Calculated properties

When NdPaO4 (I4_1/amd) is calculated with HSE06 hybrid DFT (remark: 4f levels left out), the calculated band gap is 4.40 eV.
We ran r2SCAN+rVV10 on rocksalt holmium bismuthide and found that its strongest Raman line efficiency is 0 ×10⁻⁹ per cm per sr and its total Raman efficiency is 0 ×10⁻⁹ per cm per sr.
When Pm-3m NdCd(110) on Fm-3m CdF2(110) is calculated with r2SCAN+rVV10, the shortest distance across is 2.32 Å and the interface dipole is -0.343 eV.
We ran r2SCAN+rVV10 on KNaYCl5 (C2/c) and found that its mean Bader charge (K) is 0.89 e, its mean Bader charge (Na) is 0.88 e, its mean Bader charge (Y) is 2.19 e and its mean Bader charge (Cl) is -0.79 e.
We ran r2SCAN meta-GGA on Y5SeS5 (C2/m) and found that its volume is 23.5 Å³/atom.
Measurements on Sn (I41/amd) find a cohesive energy of 302.1 kJ/mol, or 3.131 eV per atom (atomization enthalpy at 298 K). Measurements on Sn (white tin (β, body-centred tetragonal), I41/amd) find a density of 7.3 g/cm³. When hexagonal diamond tin (P6_3/mmc) is calculated with r2SCAN meta-GGA, the density is 5.57 g/cm³, the cohesive energy is 3.24 eV/atom and the states at Fermi level is 0.02 per eV per atom.
When Na3TeF (Pm-3m) (-1.6% biaxial strain parallel to (001)) is calculated with DFT-LDA, the lowest optical phonon at the zone centre (negative if imaginary) is 118.8 cm⁻¹.
We ran r2SCAN meta-GGA on RbAuF6 (R-3m) and found that its hole mass (harmonic mean over directions) is 4.096 m_e.
We ran r2SCAN+U on a randomly mixed alloy of LaV0.25Ti0.75O3 (Pnma) and found that its mixing energy is -8.5 meV/atom, its interaction parameter is -0.226 eV per shared site, its density is 6.24 g/cm³ and its volume above Vegard's law is 0.3 %.
When a vacancy on the O site (V_{O}) in glassy O0.7143Ta0.2857 (mean of the individual site values) is calculated with HSE06 hybrid DFT (remark: this method failed its lab check; a learned potential made the glass), the transition level above valence band (0/-2) is 4.66 eV and the transition level below conduction band (0/-2) is 0.22 eV.
We ran r2SCAN meta-GGA on Sr3Mg2In3 (Immm) and found that its mean Bader charge (Sr) is 1.22 e, its mean Bader charge (Mg) is 1.06 e and its mean Bader charge (In) is -1.92 e.
We ran r2SCAN with HSE06 band edges on N on O's site in SnGeO4 (Cmmm) (site 4h at 0.21 0 0.5, in the growth that favours it most) (remark: further charges may be stable) and found that its formation energy with Fermi level at valence band top (charge 0) is 2.77 eV and its formation energy with Fermi level at valence band top (charge -1) is 5.06 eV.
We ran r2SCAN meta-GGA on NaTlTeF6 (P-31c) and found that its calculated band gap is 4.02 eV.
We ran r2SCAN meta-GGA on CaSnF6 (P312) and found that its gap slope with pressure is 48.6 meV/GPa, its calculated gap slope with log volume is -1.44 eV, its calculated least direct gap slope with log volume is -1.72 eV and its hydrostatic bulk modulus is 29.7 GPa.
We ran r2SCAN+D4 on Li4Zn2P2S (P-3m1) and found that its shear modulus is 44 GPa and its Young's modulus is 105 GPa.
When SrAcCrO4 (I4mm) is calculated with r2SCAN meta-GGA, the density is 7.39 g/cm³, the energy above competing phases is -6 meV/atom and the cohesive energy is 6.00 eV/atom.